[DFT (r2SCAN)] tetragonal IrZr₂ in I4/mcm (remark: the crystal is unstable): negative of the reaction energy for H₂ uptake = 1.91 eV per molecule